Computed values

## BeS$_{2}$Se$_{2}$Zn$_{3}$ (Cmm2), -0.5% isotropic strain within the (001) plane
r2SCAN results
distance from Be to its farthest first-shell neighbor: 2.257 angstrom
strain perpendicular to the (001) plane: 0.539 %